Simulation summary

PBE+D3(BJ) gives ordered Si₀.₅Sn₀.₅ [P6̄m2] ((0001) in-plane biaxial strain of -1.6%) an E_strain of 6.496 meV atom⁻¹ and a mean in-plane stress (negative in compression) of -2.454 GPa.

PBE predicts that a sheet of HfSTe (bilayer, 180° twist, Te on top of Te) has a mean density of states in a window of roughly ±0.2 eV centred on E_F of 0.171 states/eV per atom.

Measurements on unstrained GaSb (cubic, F-43m) find a band gap of 0.7 eV (300 K). PBEsol gives gallium antimonide ((110) in-plane biaxial strain of +2%) a calculated bandgap of 0.0 eV.

r²SCAN+U predicts that RbCoO2 [Ima2] has a volume of 17 Å3/atom.